DFT results

Q: What does PBEsol give for CHf<sub>2</sub>O<sub>6</sub> [C2]?
A: The cell volume is 237.7 Å³ and the number of atoms in the cell is 18.

Task: estimate the r²SCAN result for As<sub>2</sub>Cu<sub>2</sub>Np [P-3m1].
Answer: cell volume (Z = 1) 94.75 Å³ and volume per atom 18.95 Å³

Task: estimate the PET-OMat-S (machine-learned potential) result for NiPdRuSi<sub>6</sub> [I4mm].
Answer: cell volume (18 atoms) 267.5 Å³ and volume per atom 14.86 Å³

Task: estimate the LDA result for 4H-S<sub>2</sub>Sn.
Answer: cell volume (6 atoms) 130.0 Å³ and volume per atom 21.67 Å³

Task: estimate the r²SCAN result for O<sub>2</sub>SSc<sub>2</sub> [P6<sub>3</sub>/mmc].
Answer: cell volume 135.1 Å³ and number of formula units Z 2

Task: estimate the r²SCAN result for Ca3Fe2O5Br2 [Fmm2].
Answer: cell volume (48 atoms) 769.0 Å³

Q: What does LDA give for rhombohedral AsF<sub>6</sub>Na [R-3]?
A: The cell volume (hexagonal axes, Z = 3) is 276.7 Å³ and the volume per atom is 11.53 Å³.

Q: What does PBEsol give for La3As2Se [Immm]?
A: The cell volume is 337.3 Å³ and the number of formula units Z is 2.

Q: What does PBEsol give for Ba<sub>2</sub>Cu [C2/m]?
A: The cell volume (Z = 2) is 222.2 Å³.

Task: estimate the r2SCAN+rVV10 result for BCuHg<sub>2</sub>Se<sub>4</sub> [I-4].
Answer: cell volume 353.4 Å³ and number of atoms in the cell 16

Task: estimate the PBEsol result for Cd<sub>2</sub>N<sub>3</sub>Ta [Cmc2<sub>1</sub>].
Answer: cell volume 365.4 Å³ and number of formula units Z 4

Q: What does r2SCAN+SOC give for AgCuLa<sub>2</sub>Lu<sub>4</sub> [I4mm]?
A: The cell volume is 439.5 Å³, the number of atoms in the cell is 16 and the volume per atom is 27.47 Å³.

Task: estimate the PBEsol result for CrCs<sub>2</sub>F<sub>6</sub>Na [Fm-3m].
Answer: cell volume (40 atoms) 646.1 Å³

Task: estimate the PBEsol result for Al<sub>2</sub>As<sub>2</sub>InSb [Cm].
Answer: cell volume (12 atoms) 325.9 Å³

Task: estimate the r²SCAN result for NbSi<sub>4</sub>Ta<sub>3</sub> [Pmmm].
Answer: cell volume 125.5 Å³ and number of formula units Z 1

Q: What does PET-MAD-S 1.6 (machine-learned potential) give for GaIn<sub>4</sub>P<sub>4</sub>Sb [Imm2]?
A: The cell volume is 523.4 Å³ and the number of formula units Z is 2.